DFT results

When kieserite-type H2CoSO5 is calculated with PBEsol+DMFT, the maximum PM-phase persistent d-shell moment is 2.877 Bohr magnetons and the maximum equal-time d-shell moment is 2.899 Bohr magnetons.
When neutral V_{Hf} (15-fold site) in Hf5IrNi2 in Fmmm (32-atom cell, from the pure elements) is calculated with DFT-HSE06 (remark: doubtful: it includes the strain energy of another functional's geometry), the E_f is 2.70 eV.